Computed values

| Crystal | Symmetry | Method | Remark | Result |
|---|---|---|---|---|
| Mg$_{3}$Cu$_{2}$O$_{4}$Cl$_{2}$ | I4/mmm | PBEsol | doubtful: it relaxed to a cell whose proportions differ from the given one's by over 8% | conventional cell volume (Z = 2) 272.7 Å³ |
| BaTbMn$_{2}$O$_{5}$ | P4/mmm | r2SCAN | - | cell volume (Z = 1) 115.9 Å³; volume per atom 12.88 Å³ |
| HfZrTa$_{3}$NbC$_{6}$ | Cm | r2SCAN | - | volume of the conventional unit cell (24 atoms) 279.4 Å³ |
| MoPb2 | P6422 | MACE-MPA-0 (machine-learned potential) | - | cell volume (9 atoms) 203.0 Å³; volume per atom 22.56 Å³ |
| Cu$_{2}$MoO$_{4}$ | Fddd | r²SCAN+U | - | volume of the unit cell (56 atoms) 909.4 Å³ |
| Be$_{4}$MgTe$_{5}$ | I$\bar{4}$m2 | PET-OMat-S+D3(BJ) (machine-learned potential) | - | volume of the conventional unit cell (20 atoms) 474.9 Å³; volume per atom 23.74 Å³ |
| pyrite-type platinum pernitride | - | MACE-MPA-0 (machine-learned potential) | - | unit cell volume (12 atoms) 117.5 Å³ |
| VSe2 | C2/m | r²SCAN+D3(BJ) | - | unit cell volume (18 atoms) 349.0 Å³; volume per atom 19.39 Å³ |
| K2Cd2STeSe | Cm | MACE-MPA-0 (machine-learned potential) | - | unit-cell volume (14 atoms) 458.0 Å³ |
| Cr$_{2}$O(PO$_{4}$)$_{2}$ | Pnma | r²SCAN+U | - | unit cell volume 643.2 Å³; number of formula units Z 4; volume per atom 12.37 Å³ |
| InAl5As3Bi3 | P3m1 | PBEsol | - | cell volume V 337.7 Å³; number of formula units Z 1 |
| CoCuAg$_{8}$ | Cmmm | HSEsol | not the ground state | cell volume (Z = 2) 318.8 Å³; volume per atom 15.94 Å³ |
| Fe$_{3}$Co$_{4}$Pd | Pm | PET-OMat-S (machine-learned potential) | - | conventional cell volume (Z = 1) 95.44 Å³; volume per atom 11.93 Å³ |
| Ga$_{4}$NAs$_{3}$ | Pmm2 | HSE03 | - | cell volume (8 atoms) 156.6 Å³ |
| Th$_{4}$CN$_{3}$ | Pm$\bar{3}$m | PBE | - | unit cell volume (8 atoms) 142.7 Å³; volume per atom 17.84 Å³ |
| Ag$_{8}$Cd$_{4}$Ge$_{3}$IrTe$_{12}$Se$_{4}$ | Cm | r²SCAN+rVV10 | - | unit-cell volume 1908 Å³; number of formula units Z 2 |